Calculated properties

ScRh3Sn2 (space group P6mm); r²SCAN; average volume per atom 19.1 Å³ per atom
O3Pb2 (space group R-3), (01-18)-oriented surface, top layer half a plane of O, then Pb, half a plane of O and Pb, from the bulk band edges; r²SCAN; surface ionization potential 5.73 eV
Nb3Mo2CrC5N (space group Cm); GGA-PBEsol (remark: not the ground state); enthalpy of formation -0.20 eV per atom
Br4Os (space group Pbca), 189Os Mössbauer spectrum; r2SCAN+rVV10; isomer shift δ at the Os site referred to the iridium-189 source 1.01 mm/s
Bi2Pb2S3Se2 (space group P-3m1); r2SCAN+rVV10; average Pb Bader charge 1.05 e; average Bi Bader charge 1.17 e; average Se Bader charge -0.66 e; average S Bader charge -1.04 e
AsRu6Ti5, (001)-oriented slab, thickness: approx. 13 Å, indexing: ordered cell, substitution: V for outermost Ti; GGA-PBEsol; electron work function 4.86 eV
CoCuKSe3 (space group P21/m); r²SCAN; unscreened Drude ħω_p 1.85 eV; unscreened plasma energy (minimum over polarisation directions) 0.42 eV; lowest volume plasmon energy Ep 16.36 eV; solar energy absorption of an opaque layer 65 %; VLT (10 nm film) 39 %; width of the hyperbolic frequency range 0.05 eV
GaN2Nb (space group P3m1); PBEsol+DMFT; maximum long-time d-shell magnetic moment in the paramagnetic phase 0.114 Bohr magnetons; max. instantaneous d moment 1.631 Bohr magnetons; quasi-particle mass in units of the bare band mass 1.103
Au2Ge4Sr3 (space group C2/m); r²SCAN; shear elastic modulus 34.6 GPa; Young's modulus 86.7 GPa; Poisson's coefficient ν 0.25; mass per unit volume 6.89 g/cm³; hydrostatic bulk modulus 55.4 GPa; universal elastic anisotropy (AU) 0.38
Ag3Bi3GeS8 (space group R-3m); r²SCAN; mean Bader basin volume V_Bader of Ag 18.9 Å^3; mean Bader basin volume V_Bader of Bi 22.5 Å^3; mean Bader basin volume V_Bader of Ge 11.5 Å^3; mean Bader basin volume V_Bader of S 25.4 Å^3
HfN2Ti (space group R-3m); r2SCAN with the coupling to phonons; r2SCAN Sommerfeld coefficient 6.57 mJ/(mol K²)
Al2S4Sr (space group I422), in the unit cell of BaAl2S4; r²SCAN; lowest q = 0 optical phonon frequency ν_opt (minus sign if imaginary) 50.95 cm⁻¹
C30H38N6O4 (space group P-1); r2SCAN + spin-orbit coupling; magnitude of the valence-band spin splitting 0.00 meV; valence-band spin-splitting constant 0.00 eV Å; conduction band spin-splitting energy 0.00 meV; CB spin-splitting coefficient α 0.00 eV Å
ClO3SeSm (space group Pnma), O self-interstitial; r2SCAN with HSE06 band edges (remark: further charges may be stable); emission linewidth at room temperature for electron capture by the -1 charge state 0.83 eV
AcNSb2Sr3 (space group Immm); r2SCAN+rVV10; EFG tensor eigenvalue Vzz for N 4.35 ×10²¹ V/m²; N-site field-gradient asymmetry parameter 0.95; N quadrupolar coupling constant CQ (absolute value) 2.15 MHz; highest N NQR frequency 2.13 MHz
PdRhZr4 (space group P4/mcc); r²SCAN; shortest Pd–Pd bond length 2.76 Å; shortest Rh–Rh bond length 2.76 Å; Zr–Rh nearest-neighbor distance 2.79 Å
NiAs-type BaO, biaxially strained by -1.6% in the (11-20) plane; HSE; calculated energy band gap 3.82 eV [lab value: unstrained BaO (cubic, Fm-3m): band gap = 3.8 eV (300 K)]
CoO(SO4) (space group C2/c); r2SCAN+U; E_hull 207 meV atom⁻¹; mass per unit volume 3.56 g/cm³
BiCu5S4 (space group Pmmn); r²SCAN; Fermi-level density of states g(EF) in the presence of SOC 0.04 per eV per atom
C13H20Br2N4Ni (space group P-1); r2SCAN+rVV10; mean Bader basin volume V_Bader of N 10.6 Å^3; mean Bader basin volume V_Bader of H 6.4 Å^3; mean Bader basin volume V_Bader of Ni 12.5 Å^3; mean Bader basin volume V_Bader of C 9.2 Å^3; mean Bader basin volume V_Bader of Br 39.8 Å^3
GaYb (space group Pm-3m), (110)-oriented surface, slab thickness = 7.5 Å; r²SCAN; ⟨dNN⟩ 3.047 Å; extent of the slab's atomic coordinates along the surface normal 5.093 Å; shortest interatomic distance 3.017 Å
HfTiO4 (space group P2/c), at 300 K; r²SCAN; κL along a 5.3 W/m-K; phonon thermal conductivity along b 3.6 W/m-K; lattice part of the thermal conductivity along c 5.9 W/m-K
AuCuY (space group Cmcm); r²SCAN; shear elastic modulus 33.5 GPa; Young's modulus 89.7 GPa; Poisson's coefficient ν 0.34; mass per unit volume 9.85 g/cm³; hydrostatic bulk modulus 90.5 GPa; universal elastic anisotropy (AU) 0.74
Al5As4Ga3Sb4 (space group Cm); CAM-B3LYP; calculated minimum direct band gap 2.988 eV